Compound & Symmetry & Theory & Result \\
\hline
Hf$_{3}$Sb$_{2}$ & R$\bar{3}$m & r2SCAN+SOC & unit cell volume (hexagonal axes, Z = 6) 721.3 Å³ \\
Al$_{2}$B$_{3}$O$_{6}$N & R3m & r2SCAN meta-GGA & conventional cell volume (hexagonal axes, 36 atoms) 304.2 Å³ \\
V$_{2}$Ta$_{3}$TiN$_{6}$ & R32 & DFT (PBEsol) & volume of the conventional unit cell (hexagonal axes, Z = 3) 345.7 Å³ \\
Bi$_{2}$Rh$_{2}$Cs & I4/mmm & r2SCAN meta-GGA & volume of the unit cell 294.4 Å³; number of atoms in the cell 10; volume per atom 29.44 Å³ \\
Ag$_{4}$YLa$_{5}$ & P4/mmm & DFT (PBEsol) & unit cell volume 277.9 Å³; number of atoms in the cell 10; volume per atom 27.79 Å³ \\
Ti$_{2}$PbCaO$_{6}$ & Pmm2 & DFT (PBEsol) & volume of the unit cell (10 atoms) 126.6 Å³; volume per atom 12.66 Å³ \\
WSrS$_{4}$ & I4$_{1}$/a & HSE06 hybrid DFT & cell volume V 638.9 Å³; number of formula units Z 4 \\
B2 CaCd & Pm-3m & HISS & unit-cell volume 57.96 Å³; number of formula units Z 1 \\
Nb$_{8}$BeCa$_{7}$F$_{48}$ & P1 & r2SCAN meta-GGA & unit-cell volume (Z = 1) 1158 Å³ \\
cotunnite strontium fluoride & - & r2SCAN meta-GGA & volume of the unit cell (12 atoms) 176.2 Å³ \\
GaVC2 & P63mc & r2SCAN meta-GGA & cell volume 96.61 Å³; number of atoms in the cell 8; volume per atom 12.08 Å³ \\
CuKCs$_{4}$O$_{2}$Te & P4/mmm & r2SCAN+D4 & volume of the conventional unit cell 320.9 Å³; number of formula units Z 1 \\